DFT results

We ran MACE-MPA-0 (machine-learned potential) on monoclinic BiGaO₃ (C2/m, no. 12) and found that its unit-cell volume is 299.2 Å³ and its number of formula units Z is 4. We ran MACE-MPA-0 (machine-learned potential) on tetragonal Cu₂GaAlSe₄ (I4̄, no. 82) and found that its unit-cell volume (16 atoms) is 359.4 Å³. When rhombohedral BaMg₂AgAu₄ (R3̄m, no. 166) is calculated with r²SCAN, the unit-cell volume (hexagonal axes) is 539.3 Å³ and the number of formula units Z is 3. When CaO is calculated with r²SCAN+D3(BJ)-ATM, the unit-cell volume (Z = 4) is 109.1 Å³.